Computed values

Compound & Space group & Functional & E above hull [meV per atom] & Cohesive energy of the solid [eV per atom] & Total DOS at the Fermi energy [per eV per atom] & γ$_{bare}$ [mJ/(mol K²)] & Density [g/cm3] & expt. \\
\hline
Y$_3$Co$_2$Si$_7$ & #65 & r2SCAN & 47 & 5.17 & 0.46 & 13.1 & 4.89 & - \\
Cu5Si & Amm2 & r2SCAN & 66 & 4.02 & 0.26 & 3.60 & 8.25 & Cu5Si (cubic, P4332): density = 7.9 g/cm³ \\